Computed values

| Crystal | Symmetry | Method | Ordinary index of refraction no (E ⊥ c) | nc |
|---|---|---|---|---|
| ordered MgTe0.8S0.2 | I-4m2, tetragonal | DFT (r2SCAN) | 2.194 | 2.208 |